crystal	symmetry	system	functional	result
Ba2EuNbO6	No. 15	at 300 K	r2SCAN	lattice thermal conductivity 1.4 W m⁻¹ K⁻¹; lattice thermal conductivity κ_pure of isotopically pure material 1.4 W m⁻¹ K⁻¹; κL at 100 nm grain size 1.3 W m⁻¹ K⁻¹; lattice contribution to the thermal diffusivity 0.63 mm²/s; ρc_v 2.28 MJ/(m³ K); heat-capacity-weighted anharmonic linewidth (% of frequency) 6.4
Sr2CrN3	No. 2	at 300 K	r2SCAN	lattice thermal conductivity κL in the a direction 3.3 W m⁻¹ K⁻¹; b-axis lattice thermal conductivity 4.4 W m⁻¹ K⁻¹; κL,c 4.8 W m⁻¹ K⁻¹
SiTe2	No. 122	at 600 K	r2SCAN+rVV10	lattice thermal conductivity 1.5 W m⁻¹ K⁻¹; lattice thermal conductivity κ_pure of isotopically pure material 1.6 W m⁻¹ K⁻¹; κL at 100 nm grain size 1.3 W m⁻¹ K⁻¹; lattice contribution to the thermal diffusivity 1.3 mm²/s; ρc_v 1.22 MJ/(m³ K); heat-capacity-weighted anharmonic linewidth (% of frequency) 1.8
La3WO6(BO3)	No. 173	at 300 K	r2SCAN	lattice thermal conductivity κL in the a direction 1.3 W m⁻¹ K⁻¹; b-axis lattice thermal conductivity 1.3 W m⁻¹ K⁻¹; κL,c 1.7 W m⁻¹ K⁻¹
WTe2	No. 160	at 300 K	r2SCAN+rVV10	lattice thermal conductivity κL in the a direction 27 W m⁻¹ K⁻¹; b-axis lattice thermal conductivity 27 W m⁻¹ K⁻¹; κL,c 1.8 W m⁻¹ K⁻¹
HfSnS4	No. 10	at 600 K	r2SCAN+rVV10	lattice thermal conductivity κL in the a direction 2.3 W m⁻¹ K⁻¹; b-axis lattice thermal conductivity 4.0 W m⁻¹ K⁻¹; κL,c 0.67 W m⁻¹ K⁻¹
AgF2	No. 60	at 300 K	r2SCAN+rVV10	lattice thermal conductivity κL in the a direction 1.3 W m⁻¹ K⁻¹; b-axis lattice thermal conductivity 1.2 W m⁻¹ K⁻¹; κL,c 2.3 W m⁻¹ K⁻¹
SrNb8O14	No. 55	at 300 K	r2SCAN	lattice thermal conductivity 3.6 W m⁻¹ K⁻¹; lattice thermal conductivity κ_pure of isotopically pure material 3.6 W m⁻¹ K⁻¹; κL at 100 nm grain size 2.6 W m⁻¹ K⁻¹; lattice contribution to the thermal diffusivity 1.4 mm²/s; ρc_v 2.62 MJ/(m³ K); heat-capacity-weighted anharmonic linewidth (% of frequency) 1.7